DFT results

crystal	symmetry	case	functional	adsorption energy E_ads of O at the HSE06 level [eV]	energy of adsorption of CO from the Heyd–Scuseria–Ernzerhof (HSE06) functional [eV]	atomic oxygen adsorption energy minus CO adsorption energy with the HSE06 hybrid functional [eV]
BaYCuS3	Cmcm, no. 63	(130) facet	the study of adsorption in HSE06 (starting from r2SCAN's structures)	1.64	-0.42	2.06